crystal; symmetry; method; wavenumber of the highest-lying longitudinal polar phonon [cm^-1]
ordered BeTe₀.₇₅Se₀.₂₅; P4̄m2, No. 115; r2SCAN; 531
CrAsO₄; Imma, No. 74; r2SCAN+U and HSE06; 998
zircon-type EuCrO₄; -; PBEsol+U; 985
BaSr₂CoO₅; I4/mcm, No. 140; r2SCAN+U and HSE06; 746
Sr₂ZnBiN; P2₁/m, No. 11; r2SCAN and r2SCAN+rVV10; 656
C₁₄H₈Ag₂N₈; P1̄, No. 2; r2SCAN and r2SCAN+rVV10; 3216
ordered CdTe₀.₅S₀.₅; P4̄m2, No. 115; r2SCAN and r2SCAN+rVV10; 272
Na₂CuAs; Cmcm, No. 63; r2SCAN; 306